compound  space group  system  functional  remark  result  measured
LaRhGa4  Pmma  -  r2SCAN  -  unscreened plasma energy of the conduction electrons 2.56 eV; minimum unscreened ħω_p over polarizations 2.27 eV; energy of the lowest plasmon mode 14.05 eV; absorptance averaged over the solar spectrum in the opaque limit 41 %; visible light transmission (VLT) through a 10 nm film 14 %; spectral width of the hyperbolic regime 0.00 eV  -
monoclinic Cu2GeS3  Cc  S_Ge  r2SCAN with HSE06 band edges  further charges may be stable  number of unpaired electrons per defect of charge 0 0.00; number of unpaired electrons per defect of charge -1 1  -
RbTl2TaCl8  P2/m  -  r2SCAN+rVV10  -  avg. Bader vol. (Rb) 29.4 Å3; avg. Bader vol. (Tl) 32.7 Å3; avg. Bader vol. (Ta) 10.8 Å3; avg. Bader vol. (Cl) 31.8 Å3  -
Rb2TlMg2Br7  I4/mmm  -  r2SCAN shifted to the HSE06 gap + SOC  -  photon energy at which the direct absorption coefficient reaches 1 μm⁻¹ 4.45 eV; calculated absorption edge offset above E_g 0.06 eV; photon energy at which the direct absorption coefficient reaches 10 μm⁻¹ 4.85 eV; direct contribution to the absorption coefficient at 589 nm 0.00 per μm; η_max of an ideal 0.5 μm thick solar cell (direct transitions only) 0.0 %  -
NaTl2NbSe4  I-42m  -  r2SCAN  -  cell volume per atom 30 Å^3/atom  -
PdSiSeS2  C2/m  -  r2SCAN+rVV10  -  max. phonon frequency 571 1/cm; ω_LO,max at Γ 571 1/cm; average phonon frequency ⟨ω⟩ 247 1/cm; first-moment Debye temperature 474 K; width of the widest forbidden frequency range between phonon bands 89 1/cm; zero-point vibrational energy (ZPVE) 46.0 meV per atom  -
CsMnBr3  P63/mmc  -  PBE0  -  m_spin(Mn) 4.55 μ_B  ordered moment 3.5 μB (CsNiCl3 type, for Mn, 4.5 K)
CsLiCu2Br4  I222  uniaxial strain ∥ [100]: +1%  PBEsol  -  total energy per atom referenced to zero strain 0.133 meV per atom; uniaxial stress (tension positive) 0.139 GPa  -
Sr2BiZrO6  P2_1/c  -  r2SCAN  -  avg. Bader vol. (Sr) 16.7 Å3; avg. Bader vol. (Bi) 14.9 Å3; avg. Bader vol. (Zr) 10.1 Å3; avg. Bader vol. (O) 14.8 Å3  -
MgGaP  P4/nmm  -  PBEsol  -  lowest zone-center optical phonon frequency (negative if imaginary) 57.37 1/cm  -
YCo  R-3m  -  r2SCAN+rVV10  -  elastic stiffness C11 121 GPa; elastic stiffness C12 56.6 GPa; elastic stiffness C13 27.9 GPa; elastic stiffness C33 102 GPa; elastic stiffness C44 20.0 GPa; elastic stiffness C14 9.0 GPa  -
KSeO2F  P21/m  holes  r2SCAN + SOC  -  S at carrier concentration 1e+18 cm⁻³ and T = 900 K 815 uV/K; S at carrier concentration 1e+19 cm⁻³ and T = 900 K 617 uV/K; S at carrier concentration 1e+20 cm⁻³ and T = 900 K 419 uV/K; S at carrier concentration 1e+21 cm⁻³ and T = 900 K 222 uV/K  -